In1 Pt1 Rh1 Zr1 in I4̄m2, no. 119 by r2SCAN -> shear modulus 65.5 GPa, Young's modulus 175 GPa, Poisson ratio 0.34, density 12.1 g/cm³, hydrostatic bulk modulus 181 GPa, universal anisotropy index 1.0